Calculated properties

crystal	symmetry	system	theory	result
La$_{3}$Y$_{2}$Mg	P4/mmm	-	DFT (r2SCAN)	width of the hyperbolic region 0.00 eV; absorptive part ε$_{2}$ of the interband dielectric function averaged from 800 to 2500 nm 40
Ti$_{2}$IrPdCu$_{2}$Ga$_{2}$	P-4m2	-	DFT (r2SCAN)	Fermi-level density of states g(E$_{F}$) in the presence of SOC 0.52 per eV per atom
double perovskite LiLa$_{2}$TaO$_{6}$	-	-	DFT (r2SCAN)	average volume of lithium atoms by Bader partitioning 3.1 Å3; average volume of lanthanum atoms by Bader partitioning 17.9 Å3; average volume of tantalum atoms by Bader partitioning 8.7 Å3; average volume of oxygen atoms by Bader partitioning 13.6 Å3
Zn$_{3}$H$_{2}$O$_{2}$	P-4m2	neutral V$_{\mathrm{Zn}}$	DFT (r2SCAN)	change in total supercell magnetisation on introducing a vacancy 0.00 μB